With DFT-PBE, we obtain for zinc-blende aluminium phosphide (F-43m) (+1% biaxial strain in the (001) plane) a total energy per atom referenced to zero strain of 1.586 meV per atom and a mean in-plane normal stress in the tension-positive convention of 1.234 GPa. With DFT-PBEsol, we obtain for fluorite CdF2 (Fm-3m) (+1.6% biaxial strain in the (001) plane, other dimensions held) a total energy per atom referenced to zero strain of 4.969 meV per atom and a mean in-plane normal stress in the tension-positive convention of 3.759 GPa. With Vashishta (force field), we obtain for indium(III) phosphide (InP) (-0.5% biaxial strain in the (001) plane) a total energy per atom referenced to zero strain of 0.378 meV per atom and a mean in-plane normal stress in the tension-positive convention of -0.482 GPa. Calculations on β-cristobalite silicon dioxide (I-42d) (-1% biaxial strain in the (001) plane) with Vashishta (force field) yield a total energy per atom referenced to zero strain of 0.377 meV per atom and a mean in-plane normal stress in the tension-positive convention of -0.428 GPa. With PET-OMAD-S (machine-learned potential), we obtain for ScInN2 (P-4m2) (+2% biaxial strain in the (001) plane) a total energy per atom referenced to zero strain of 4.759 meV per atom and a mean in-plane normal stress in the tension-positive convention of 2.489 GPa. Calculations on ordered Mg0.5Cd0.5S (P3m1) (+3% uniaxial strain along [0001]) with PBE+D3(BJ) yield a total energy per atom referenced to zero strain of 3.870 meV per atom and an axial stress under uniaxial loading (tensile positive) of 1.990 GPa. With DFT-PBEsol, we obtain for zinc(II) selenide (ZnSe) (+2% uniaxial strain along [111], other dimensions held) a total energy per atom referenced to zero strain of 2.530 meV per atom. Calculations on ordered Sc0.5Al0.5N (P4/nmm) (+0.8% biaxial strain in the (001) plane) with PET-OMat-S (machine-learned potential) yield a total energy per atom referenced to zero strain of 1.480 meV per atom and a mean in-plane normal stress in the tension-positive convention of 2.858 GPa. With DFT-PBE, we obtain for zinc(II) oxide (ZnO) (-2.4% biaxial strain in the (0001) plane, other dimensions held) a total energy per atom referenced to zero strain of 14.28 meV per atom and a mean in-plane normal stress in the tension-positive convention of -7.830 GPa. With SevenNet-l3i5 (machine-learned potential), we obtain for ordered W0.875Mo0.125 (C2/m) (-0.8% uniaxial strain along [010]) a total energy per atom referenced to zero strain of 0.766 meV per atom and an axial stress under uniaxial loading (tensile positive) of -1.887 GPa. With PET-OMat-S (machine-learned potential), we obtain for aluminum antimonide (AlSb) (+1.5% biaxial strain in the (001) plane) a total energy per atom referenced to zero strain of 2.968 meV per atom and a mean in-plane normal stress in the tension-positive convention of 1.061 GPa. With DFT-r2SCAN, we obtain for Ag (Fm-3m) (-3% biaxial strain in the (001) plane) (remark: doubtful) a total energy per atom referenced to zero strain of 7.268 meV per atom. Calculations on K4ZnAs2 (R-3m) (+2% biaxial strain in the (0001) plane, other dimensions held) with PET-MAD-S 1.6 (machine-learned potential) yield a total energy per atom referenced to zero strain of 3.628 meV per atom and a mean in-plane normal stress in the tension-positive convention of 0.721 GPa. With DFT-PBE, we obtain for rock-salt lead(II) selenide (Fm-3m) (-3% uniaxial strain along [001]) a total energy per atom referenced to zero strain of 11.24 meV per atom and an axial stress under uniaxial loading (tensile positive) of -4.184 GPa. Calculations on TiSnS4 (Imma) (+2% uniaxial strain along [100]) with PET-OMAD-S (machine-learned potential) yield a total energy per atom referenced to zero strain of 2.073 meV per atom and an axial stress under uniaxial loading (tensile positive) of 1.547 GPa. With DFT-PBEsol, we obtain for B1 lithium chloride (+3.6% biaxial strain in the (001) plane) a total energy per atom referenced to zero strain of 7.450 meV per atom and a mean in-plane normal stress in the tension-positive convention of 2.009 GPa. Calculations on iridium (Ir) (+5.4% shear strain between [001] and [110]) with GFN1-xTB (tight binding) yield a total energy per atom referenced to zero strain of 18.90 meV per atom and a shearing stress of 6.643 GPa. With SevenNet-0 (machine-learned potential), we obtain for rock-salt strontium sulphide (Fm-3m) (-0.75% biaxial strain in the (001) plane) a total energy per atom referenced to zero strain of 1.137 meV per atom and a mean in-plane normal stress in the tension-positive convention of -0.889 GPa. Calculations on zinc silicon nitride (ZnSiN2) (R3m) (-1.5% biaxial strain in the (0001) plane) with SevenNet-l3i5+D3(BJ) (machine-learned potential) yield a total energy per atom referenced to zero strain of 6.087 meV per atom and a mean in-plane normal stress in the tension-positive convention of -6.291 GPa. Calculations on BeZnS2 (P3m1) (+2% uniaxial strain along [0001]) with PET-OMAD-S (machine-learned potential) yield a total energy per atom referenced to zero strain of 3.529 meV per atom and an axial stress under uniaxial loading (tensile positive) of 3.325 GPa. With PBE+D3(BJ), we obtain for boron nitride (BN) (F-43m) (-2% uniaxial strain along [110]) a total energy per atom referenced to zero strain of 7.082 meV per atom and an axial stress under uniaxial loading (tensile positive) of -19.29 GPa. With bond-order (force field), we obtain for zinc telluride (ZnTe) (-1.5% biaxial strain in the (110) plane, other dimensions held) a total energy per atom referenced to zero strain of 5.386 meV per atom and a mean in-plane normal stress in the tension-positive convention of -2.191 GPa. Calculations on Cd2HgS3 (I-4m2) (-1% biaxial strain in the (001) plane) with DFT (LDA) yield a total energy per atom referenced to zero strain of 0.855 meV per atom and a mean in-plane normal stress in the tension-positive convention of -0.510 GPa. Calculations on Co2NiCu2 (R3m) (-1.5% biaxial strain in the (0001) plane, other dimensions held) with MACE-MPA-0 (machine-learned potential) yield a total energy per atom referenced to zero strain of 7.090 meV per atom and a mean in-plane normal stress in the tension-positive convention of -6.995 GPa.